| formula | symmetry | method | conventional cell volume [Å³] | number of formula units Z |
|---|---|---|---|---|
| Si3C2Sn | P3m1 | CHGNet 0.3.0 (machine-learned potential) | 181.0 | 2 |